Compound	Symmetry	Case	Method	Defect formation energy E_form of a closely spaced antisite pair [eV]
alpha-Rh2As	-	As and Rh on each other's sites, charge: 0	r2SCAN	5.13
MgNi2Bi4	Cmcm, #63	Bi and Mg on each other's sites, charge: 0	r2SCAN+rVV10	1.12